{"compound": "rhombohedral sodium yttrium telluride NaYTe2", "space_group": "R-3m", "method": "DFT-r2SCAN", "non-SOC r2SCAN band gap [eV]": 1.52}
{"compound": "tetragonal potassium tantalum oxide K3TaO4", "space_group": "I-42m", "method": "DFT-r2SCAN", "non-SOC r2SCAN band gap [eV]": 3.98}
{"compound": "monoclinic ordered In0.5Ga0.5F2", "space_group": "C2/c", "method": "DFT-r2SCAN", "non-SOC r2SCAN band gap [eV]": 2.95}
{"compound": "Ca2H3Cl", "space_group": "P-3m1", "method": "DFT-r2SCAN", "non-SOC r2SCAN band gap [eV]": 2.05}
{"compound": "monoclinic RbLu(NH2)4", "space_group": "C2/c", "method": "DFT-r2SCAN", "non-SOC r2SCAN band gap [eV]": 3.01}
{"compound": "monoclinic magnesium gallium bromide Mg3Ga2Br8", "space_group": "C2/m", "method": "DFT-r2SCAN", "non-SOC r2SCAN band gap [eV]": 3.58}
{"compound": "orthorhombic AgScGeS3", "space_group": "Pnma", "method": "DFT-r2SCAN", "non-SOC r2SCAN band gap [eV]": 1.20}
{"compound": "TlSbH2Cl8", "space_group": "P-1", "method": "DFT-r2SCAN", "non-SOC r2SCAN band gap [eV]": 2.46}
{"compound": "half-Heusler LiCdAs", "method": "DFT-r2SCAN", "non-SOC r2SCAN band gap [eV]": 0.44}
{"compound": "Cs2CePd3F12", "space_group": "R-3m", "method": "DFT-r2SCAN", "non-SOC r2SCAN band gap [eV]": 1.28}
{"compound": "triclinic C14H10N2O4PtS4", "space_group": "P-1", "method": "DFT-r2SCAN", "non-SOC r2SCAN band gap [eV]": 0.92}
{"compound": "triclinic C21H15NS", "space_group": "P-1", "method": "DFT-r2SCAN", "non-SOC r2SCAN band gap [eV]": 2.26}
{"compound": "monoclinic scandium rhodium oxide ScRhO3", "space_group": "P21/c", "method": "DFT-r2SCAN", "non-SOC r2SCAN band gap [eV]": 1.53}
{"compound": "orthorhombic C2H6ClN5", "space_group": "P212121", "method": "DFT-r2SCAN", "non-SOC r2SCAN band gap [eV]": 4.02}
{"compound": "triclinic C14H18Br2N2S2", "space_group": "P-1", "method": "DFT-r2SCAN", "non-SOC r2SCAN band gap [eV]": 2.34}
{"compound": "C40 MoSi2", "method": "DFT-r2SCAN", "non-SOC r2SCAN band gap [eV]": 0.16}